{"formula": "O5P2Rb2S", "sg": "Imm2", "xc": "r2SCAN", "conventional cell volume [Å³]": 412.1, "number of formula units Z": 2}
{"formula": "GeO4Ti", "sg": "F-43m", "xc": "rigid-ion Morse (force field)", "volume of the unit cell (Z = 4) [Å³]": 528.4}
{"formula": "wurtzite HgTe", "xc": "PBEsol", "volume of the conventional unit cell (4 atoms) [Å³]": 139.2, "volume per atom [Å³]": 34.80}
{"formula": "InLi5Se4", "sg": "Pmmn", "xc": "r²SCAN+rVV10", "unit-cell volume [Å³]": 438.4, "number of formula units Z": 2}
{"formula": "Ge2IrPd", "sg": "Pmc2_1", "xc": "PBEsol", "unit cell volume (8 atoms) [Å³]": 124.9}
{"formula": "HfSeH2", "sg": "R3m", "xc": "mBEEF", "cell volume (hexagonal axes) [Å³]": 141.4, "number of atoms in the cell": 12, "volume per atom [Å³]": 11.79}
{"formula": "CsK2TlF4", "sg": "Cm", "xc": "PBEsol", "unit cell volume [Å³]": 350.5, "number of formula units Z": 2}
{"formula": "RuV5", "sg": "Cmmm", "xc": "PBEsol", "cell volume V [Å³]": 154.8, "number of formula units Z": 2}
{"formula": "Fe3Co2Pt", "sg": "P4/mmm", "xc": "PBEsol", "unit-cell volume (Z = 2) [Å³]": 141.5}
{"formula": "Ca3N3V", "sg": "Cmcm", "xc": "HSE06", "unit cell volume [Å³]": 441.9, "number of formula units Z": 4, "volume per atom [Å³]": 15.78}
{"formula": "S4V5", "sg": "I4/m", "xc": "r2SCAN", "cell volume V (18 atoms) [Å³]": 252.9, "volume per atom [Å³]": 14.05}
{"formula": "CSe2", "sg": "Pa-3", "xc": "r²SCAN+D3(BJ)", "conventional cell volume (Z = 4) [Å³]": 359.1}